DFT results

According to vdW-DF2, orthorhombic HfTiGe2 in Amm2, orthorhombic (remark: doubtful: this method may have relaxed the cell to another structure than the given one) has a volume of the conventional unit cell of 154.7 Å³, a number of formula units Z of 2 and a volume per atom of 19.34 Å³. According to DFT-PBEsol, rhombohedral BiGe6As in R3m, rhombohedral has a unit cell volume (hexagonal axes) of 498.7 Å³, a number of atoms in the cell of 24 and a volume per atom of 20.78 Å³. According to DFT-PBEsol, rhombohedral LiIrF6 in R-3m, rhombohedral has a volume of the conventional unit cell (hexagonal axes) of 309.5 Å³ and a number of formula units Z of 3. According to DFT (r2SCAN), MnFePtGa in Imm2 has a cell volume V (Z = 2) of 111.6 Å³. According to DFT-PBEsol, hexagonal CaCu5 in P6/mmm, hexagonal has a volume of the unit cell (6 atoms) of 87.30 Å³ and a volume per atom of 14.55 Å³. According to DFT-PBEsol, monoclinic ordered Mg0.5Hg0.5Se0.75Te0.25 in Pm, monoclinic has a cell volume (8 atoms) of 231.9 Å³. At the r2SCAN+rVV10 level, rhombohedral Na3LiFeH6 in R-3c, rhombohedral shows a unit cell volume (hexagonal axes, Z = 6) of 650.8 Å³. According to DFT (r2SCAN), tetragonal Tl4HgI4Br2 in P4/mnc, tetragonal has a unit cell volume of 811.4 Å³ and a number of formula units Z of 2. According to DFT (r2SCAN), orthorhombic Y2BeThO6 in Cmc21, orthorhombic has a volume of the unit cell (40 atoms) of 519.2 Å³. At the DFT-PBEsol level, monoclinic CaLi4P2 in C2/m, monoclinic shows a unit cell volume (14 atoms) of 229.5 Å³ and a volume per atom of 16.39 Å³. According to PET-OMat-S (machine-learned potential), tetragonal Sc4Li3AgSe8 in I-4, tetragonal has a cell volume of 686.4 Å³, a number of formula units Z of 2 and a volume per atom of 21.45 Å³. At the DFT-PBEsol level, rhombohedral YInSe2 in R3m, rhombohedral shows a unit cell volume (hexagonal axes) of 328.1 Å³ and a number of atoms in the cell of 12. According to GFN1-xTB (tight binding), monoclinic ordered Al0.5Ga0.5P0.25As0.5Sb0.25 in Cm, monoclinic has a cell volume V of 375.4 Å³ and a number of atoms in the cell of 16. According to HSE06+D3, triclinic CrP2N5 in P-1, triclinic has a cell volume V of 613.4 Å³, a number of atoms in the cell of 48 and a volume per atom of 12.78 Å³. According to DFT-PBE, trigonal SrCd2Sb2 in P-3m1, trigonal has a unit cell volume of 157.1 Å³ and a number of formula units Z of 1. According to DFT (r2SCAN), In3BP4 in Pmm2 has a cell volume V (Z = 1) of 172.8 Å³ and a volume per atom of 21.60 Å³.